Simulation summary

Q: What does r2SCAN+SOC give for RhAg5 (P4/mmm, no. 123)?
A: The net moment is 0.13 μB/atom.

Task: estimate the r2SCAN+rVV10 result for Ra2H2S (P-3m1, no. 164).
Answer: mean electron mass 0.66 m_e

Task: estimate the r2SCAN+rVV10 result for C3H4AgN3 (Pna2_1, no. 33).
Answer: field gradient Vzz (Ag) 23.9 ×10²¹ V/m² and field gradient's asymmetry (Ag) 0.10

Q: What does r²SCAN give for CsRbO2 (C2221) (C2 order with 75% unlike pairs)?
A: The energy relative to the C2/c order is 0.322 meV/atom.

Q: What does r2SCAN shifted to the HSE06 gap give for K3NaO(NO2)2 (Immm, no. 71)?
A: The calculated onset above band gap is 0.00 eV, the onset of direct absorption at 10 per μm is 5.78 eV, the direct absorption at 589 nm is 1.1 per μm and the efficiency of an ideal solar cell 0.5 μm thick by direct absorption is 12.9 %.

Task: estimate the r²SCAN result for the (11-20) surface plane of ScOsGe (P-62m, no. 189) (Sc termination above 3 Ge).
Answer: work function 4.27 eV

Task: estimate the r2SCAN+rVV10 result for Mn6Te5S (R3, no. 146) ([11-20] axis strained uniaxially by +1.6%).
Answer: calculated smallest direct gap 1.126 eV

Q: What does r²SCAN give for ordered Sr0.75Ca0.25Zn (P4/mmm, no. 123)?
A: The unscreened plasma energy of free electrons is 4.88 eV, the least unscreened plasma energy over polarisations is 4.49 eV, the lowest plasmon is 9.45 eV, the plasmonic quality −ε1/ε2 at 633 nm is 0.56, the sunlight absorbed by an opaque piece is 31 % and the daylight through a 10 nm film is 39 %.